DFT results

monoclinic Y<sub>6</sub>GaAs<sub>2</sub>Se<sub>3</sub> (space group #12) / r2SCAN / ε″ (interband, 0.5 eV): 21 / ε″ (interband, 0.75 eV): 11 / ε″ (interband, 1 eV): 12 / ε″ (interband, 1.25 eV): 11 / ε″ (interband, 1.5 eV): 8.5 / ε″ (interband, 2 eV): 6.1
hexagonal Nb<sub>9</sub>PdAs<sub>7</sub> (space group #174) / r2SCAN / ε″ (interband, 0.5 eV): 86 / ε″ (interband, 0.75 eV): 56 / ε″ (interband, 1 eV): 39 / ε″ (interband, 1.25 eV): 32 / ε″ (interband, 1.5 eV): 27 / ε″ (interband, 2 eV): 20
tetragonal Zr<sub>5</sub>GeSb<sub>2</sub> (space group #140) / r2SCAN / ε″ (interband, 0.5 eV): 61 / ε″ (interband, 0.75 eV): 46 / ε″ (interband, 1 eV): 35 / ε″ (interband, 1.25 eV): 28 / ε″ (interband, 1.5 eV): 19 / ε″ (interband, 2 eV): 16
tetragonal Ca<sub>2</sub>ScRh<sub>4</sub>Sb<sub>3</sub> (space group #115) / r2SCAN / ε″ (interband, 3 eV): 12 / ε″ (interband, 5 eV): 6.7
tetragonal Zr<sub>2</sub>NiZn (space group #123) / r2SCAN / ε″ (interband, 3 eV): 14 / ε″ (interband, 5 eV): 8.7
monoclinic Ca<sub>2</sub>Ir<sub>2</sub>Al<sub>3</sub> (space group #12) / r2SCAN / ε″ (interband, 3 eV): 9.8 / ε″ (interband, 5 eV): 5.6
tetragonal Sc<sub>4</sub>Au<sub>5</sub>In (space group #123) / r2SCAN / ε″ (interband, 0.5 eV): 74 / ε″ (interband, 0.75 eV): 40 / ε″ (interband, 1 eV): 33 / ε″ (interband, 1.25 eV): 24 / ε″ (interband, 1.5 eV): 18 / ε″ (interband, 2 eV): 12
orthorhombic Co<sub>2</sub>Se (space group #63) / r2SCAN+rVV10 / ε″ (interband, 3 eV): 9.6 / ε″ (interband, 5 eV): 4.7
orthorhombic La<sub>2</sub>Pd<sub>3</sub>Ga<sub>2</sub> (space group #63) / r2SCAN / ε″ (interband, 3 eV): 14 / ε″ (interband, 5 eV): 6.8
tetragonal LaRhIrSi<sub>2</sub> (space group #119) / r2SCAN / ε″ (interband, 0.5 eV): 27 / ε″ (interband, 0.75 eV): 32 / ε″ (interband, 1 eV): 27 / ε″ (interband, 1.25 eV): 19 / ε″ (interband, 1.5 eV): 16 / ε″ (interband, 2 eV): 15
rhombohedral Ba<sub>3</sub>Pt<sub>8</sub>Ga (space group #160) / r2SCAN / ε″ (interband, 0.5 eV): 42 / ε″ (interband, 0.75 eV): 24 / ε″ (interband, 1 eV): 18 / ε″ (interband, 1.25 eV): 19 / ε″ (interband, 1.5 eV): 23 / ε″ (interband, 2 eV): 22
hexagonal La<sub>3</sub>Ir<sub>2</sub>PdSn<sub>3</sub> (space group #189) / r2SCAN / ε″ (interband, 0.5 eV): 46 / ε″ (interband, 0.75 eV): 21 / ε″ (interband, 1 eV): 24 / ε″ (interband, 1.25 eV): 32 / ε″ (interband, 1.5 eV): 26 / ε″ (interband, 2 eV): 19
tetragonal Sc<sub>3</sub>HfCu<sub>2</sub> (space group #99) / r2SCAN / ε″ (interband, 3 eV): 8.6 / ε″ (interband, 5 eV): 6.9
ScPdPt2 (space group P4/mmm) / r2SCAN / ε″ (interband, 0.5 eV): 19 / ε″ (interband, 0.75 eV): 20 / ε″ (interband, 1 eV): 22 / ε″ (interband, 1.25 eV): 17 / ε″ (interband, 1.5 eV): 17 / ε″ (interband, 2 eV): 33
tetragonal MoFeNi<sub>2</sub> (space group #139) / r2SCAN / ε″ (interband, 0.5 eV): 81 / ε″ (interband, 0.75 eV): 57 / ε″ (interband, 1 eV): 42 / ε″ (interband, 1.25 eV): 33 / ε″ (interband, 1.5 eV): 34 / ε″ (interband, 2 eV): 33
tetragonal ScAg<sub>2</sub>Bi (space group #123) / r2SCAN / ε″ (interband, 3 eV): 14 / ε″ (interband, 5 eV): 8.1
hexagonal Mo<sub>2</sub>Mn<sub>3</sub>Fe (space group #194) / r2SCAN / ε″ (interband, 3 eV): 26 / ε″ (interband, 5 eV): 12
rhombohedral La<sub>2</sub>Pd<sub>6</sub>Ge (space group #166) / r2SCAN / ε″ (interband, 3 eV): 14 / ε″ (interband, 5 eV): 9.4
tetragonal SrAgZnGe<sub>2</sub> (space group #119) / r2SCAN / ε″ (interband, 0.5 eV): 8.9 / ε″ (interband, 0.75 eV): 12 / ε″ (interband, 1 eV): 12 / ε″ (interband, 1.25 eV): 12 / ε″ (interband, 1.5 eV): 21 / ε″ (interband, 2 eV): 15
Sc6As2Te3S (space group C2/m) / r2SCAN / ε″ (interband, 3 eV): 7.5 / ε″ (interband, 5 eV): 8.4
orthorhombic SrAg<sub>5</sub>Zn<sub>7</sub> (space group #44) / r2SCAN / ε″ (interband, 0.5 eV): 123 / ε″ (interband, 0.75 eV): 65 / ε″ (interband, 1 eV): 36 / ε″ (interband, 1.25 eV): 22 / ε″ (interband, 1.5 eV): 14 / ε″ (interband, 2 eV): 8.7
TiCu3Au4 (space group Pmma) / r2SCAN / ε″ (interband, 3 eV): 15 / ε″ (interband, 5 eV): 6.2
rhombohedral YMg<sub>2</sub>Pd<sub>9</sub> (space group #166) / r2SCAN / ε″ (interband, 0.5 eV): 99 / ε″ (interband, 0.75 eV): 74 / ε″ (interband, 1 eV): 43 / ε″ (interband, 1.25 eV): 32 / ε″ (interband, 1.5 eV): 25 / ε″ (interband, 2 eV): 17
tetragonal Ca<sub>2</sub>ZrIr<sub>4</sub>Ge<sub>3</sub> (space group #115) / r2SCAN / ε″ (interband, 3 eV): 15 / ε″ (interband, 5 eV): 8.2